DFT results

We ran r2SCAN meta-GGA on HfTaNb$_2$C$_4$ (No. 123) and found that its lowest ω$_{opt}$(Γ) (< 0 if imaginary) is 149.3 cm⁻¹. We ran GGA-PBEsol on Ti$_3$W$_3$Al$_2$ (No. 155) and found that its lowest ω$_{opt}$(Γ) (< 0 if imaginary) is 70.53 cm⁻¹.